- BaYPd2Ga2 in P-3m1: PET-MAD-S 1.6 (machine-learned potential) bulk modulus 63 GPa
- V3N2 in Pmn21: r2SCAN meta-GGA bulk modulus 225 GPa
- Gd2B5 in P21/c: r2SCAN meta-GGA bulk modulus 127 GPa
- Pd12Al3Sb in P4/mmm: r2SCAN meta-GGA bulk modulus 177 GPa